- monoclinic Sr2YbOsO6 (P2_1/c): r²SCAN hole effective mass along [010] 2.1 m0, hole effective mass along a 3.0 m0